Computed values

According to r2SCAN meta-GGA, Ta$_{4}$Nb$_{2}$W$_{5}$ (space group P$\bar{1}$) has a mean Bader charge (Ta) of 0.35 e, a mean Bader charge (Nb) of 0.51 e and a mean Bader charge (W) of -0.48 e.

According to r2SCAN meta-GGA, La$_{2}$Ir$_{3}$Ge (space group R$\bar{3}$m) has a bulk modulus of 157 GPa.

According to r²SCAN+rVV10 with HSE06 band edges, a Cl$_{O}$ center in pyrophyllite dehydroxylate (Al$_{2}$Si$_{4}$O$_{11}$) (1a (0, 0, 0), allowed μ$_{i}$ giving the lowest defect ΔH$_{f}$) (remark: further charges may be stable) has a formation energy with Fermi level at valence band top (charge +1) of -2.61 eV, a formation energy with Fermi level at valence band top (charge 0) of 1.84 eV and a formation energy with Fermi level at valence band top (charge -1) of 6.24 eV.

According to r²SCAN+rVV10, Rb$_{3}$Pa$_{2}$UAs$_{6}$ (space group C2/m) has a computed band gap of 0.84 eV.